Simulation summary

Within BSE on r²SCAN, YSc3O6 [P21/m] is found to have an O K-edge linear dichroism of 1.30 Mb and a Bethe-Salpeter exciton binding energy E_b of the first O 1s absorption peak of -2.7 eV.